* tin diselenide (R-3m): rVV10 cell volume (hexagonal axes) 248.1 Å³, number of formula units Z 3, volume per atom 27.57 Å³
* LuAgZn2 (Fm-3m): r2SCAN+SOC cell volume 278.1 Å³, number of atoms in the cell 16, volume per atom 17.38 Å³
* Er3Fe7C2 (P63/mmc): GGA-PBE cell volume 313.9 Å³, number of formula units Z 2
* La3ZnIn2 (P-3m1): r²SCAN cell volume (Z = 2) 358.2 Å³
* Co3Ni3Ge2Si4 (Pm): BEEF-vdW cell volume 145.0 Å³, number of atoms in the cell 12
* manganese aluminum boride MAB phase: GGA-PBE cell volume (10 atoms) 90.62 Å³
* Ta2NbSi2 (P4/mbm): r2SCAN+SOC cell volume (Z = 2) 157.1 Å³
* La2CuZn3Ga4 (P-4m2): r²SCAN cell volume 192.1 Å³, number of formula units Z 1
* Cs2NaI (Fm-3m): r2SCAN+rVV10 cell volume (16 atoms) 893.9 Å³
* CaZnF4 (I41/a): r²SCAN cell volume (24 atoms) 303.6 Å³, volume per atom 12.65 Å³
* Ti2InN (R3m): PET-OMat-S (machine-learned potential) cell volume (hexagonal axes, Z = 3) 175.3 Å³
* HfTiMnRu (F-43m): r²SCAN cell volume 244.2 Å³, number of atoms in the cell 16
* ScW2CoB3 (Cmcm): r²SCAN cell volume (Z = 4) 299.0 Å³
* rock-salt BaSe (Fm-3m): GGA-PBEsol cell volume (Z = 4) 281.0 Å³
* SrCrF6 (C2/m): r2SCAN+U cell volume (Z = 2) 200.0 Å³, volume per atom 12.50 Å³
* Sr8TeSe5 (C2/m): r²SCAN cell volume 1006 Å³, number of formula units Z 2